- Cu1 Ga1 S1 Se1 (Cc): r2SCAN+rVV10 unit-cell volume 318.1 Å³, number of atoms in the cell 16, volume per atom 19.88 Å³
- Rb4Mg4RhBi3 (C2/m): r2SCAN meta-GGA unit-cell volume 1642 Å³, number of atoms in the cell 48
- InGaAl5PAs6 (Cm): DFT (PBE) unit-cell volume 669.7 Å³, number of formula units Z 2, volume per atom 23.92 Å³
- Rb2BeSiO4 (C2): r2SCAN meta-GGA unit-cell volume 258.7 Å³, number of atoms in the cell 16, volume per atom 16.17 Å³
- copper bismuth oxide (Bi2CuO4) (P-1): r2SCAN+U+rVV10 unit-cell volume 101.5 Å³, number of formula units Z 1, volume per atom 14.50 Å³
- A15 V3Pt (Pm-3n): BLYP unit-cell volume (8 atoms) 116.0 Å³
- ZrZnAl4 (Cmmm): r2SCAN meta-GGA unit-cell volume (Z = 2) 199.9 Å³
- Ba3NiO4 (barium nickel oxide) (I4/mmm): GAM unit-cell volume 294.7 Å³, number of atoms in the cell 16
- L21 Ir2MnGa: r2SCAN meta-GGA unit-cell volume (16 atoms) 221.8 Å³
- Ag2 Br1 Cl1 (P4/mmm): DFT (PBE) unit-cell volume 86.74 Å³, number of atoms in the cell 4
- S1 Se2 Sn4 Te1 (Cmmm): DFT-LDA unit-cell volume 414.0 Å³, number of formula units Z 2
- intermetallic LiSc2Ir (Fm-3m): r2SCAN meta-GGA unit-cell volume 277.1 Å³, number of formula units Z 4